DFT results

HSE06 hybrid DFT run on Mg3MoN4 in Pmn21, Fe incorporated on the Mg sublattice (Fe_Mg), site multiplicity 4, Wyckoff letter b, coordinates 0.25, 0.33, 0.5 finished: (+/0) defect level above the top of the valence band = 2.20 eV, (+/0) defect level below the bottom of the conduction band = 2.06 eV, (0/−) defect level above the top of the valence band = 4.18 eV, (0/−) defect level below the bottom of the conduction band = 0.07 eV
HSE06 hybrid DFT run on InBr3 (indium(III) bromide) in R-3, Se incorporated on the Br sublattice (Se_Br) finished: (3+/+) defect level above the top of the valence band = 0.67 eV, (3+/+) defect level below the bottom of the conduction band = 3.14 eV, (+/0) defect level above the top of the valence band = 1.46 eV, (+/0) defect level below the bottom of the conduction band = 2.34 eV, (0/−) defect level above the top of the valence band = 2.07 eV, (0/−) defect level below the bottom of the conduction band = 1.73 eV
HSE06 hybrid DFT run on α-TiNI in Pmmn, O on I's site finished: (0/−) defect level above the top of the valence band = 0.00 eV, (0/−) defect level below the bottom of the conduction band = 0.55 eV
HSE06 hybrid DFT run on moganite (silicon dioxide), S incorporated on the O sublattice (S_O), 8f site, fractional coordinates 0.11, 0.16, 0.93 finished: (+/0) defect level above the top of the valence band = 1.62 eV, (+/0) defect level below the bottom of the conduction band = 6.15 eV